First-principles data

1. GaHgSbTe in R3m, at a temperature of 300 K: r²SCAN+rVV10 50% thermal conductivity accumulation frequency 46 1/cm, 90% thermal conductivity accumulation frequency 78 1/cm
2. CoSnTeO6 in P-31c, at 600 K: r²SCAN+U 50% thermal conductivity accumulation frequency 70 1/cm, 90% thermal conductivity accumulation frequency 257 1/cm
3. cubic BaSnO3 in Pm-3m, at 600 K: r2SCAN 50% thermal conductivity accumulation frequency 90 1/cm, 90% thermal conductivity accumulation frequency 293 1/cm
4. double perovskite MoNiBa2O6 in Fm-3m, at a temperature of 600 K: r²SCAN+U 50% thermal conductivity accumulation frequency 75 1/cm, 90% thermal conductivity accumulation frequency 243 1/cm
5. BaRbPO4 in Pnma, at a temperature of 300 K: r2SCAN 50% thermal conductivity accumulation frequency 46 1/cm
6. ordered SrHf0.25Zr0.75O3 in P-1, at a temperature of 600 K: r2SCAN 50% thermal conductivity accumulation frequency 66 1/cm, 90% thermal conductivity accumulation frequency 322 1/cm
7. MoVFeO7 in P-1, at a temperature of 300 K: r²SCAN+U 90% thermal conductivity accumulation frequency 333 1/cm
8. ullmannite-type IrBiTe, at a temperature of 300 K: r2SCAN 50% thermal conductivity accumulation frequency 52 1/cm, 90% thermal conductivity accumulation frequency 103 1/cm